Simulation summary

Ba2Te3 (P-1) by the RPA on formation and cohesion (on r2SCAN's orbitals) -> E$_{coh}$ (RPA) 3.66 eV/atom, formation energy E$_{f}$ at the RPA level -1.61 eV/atom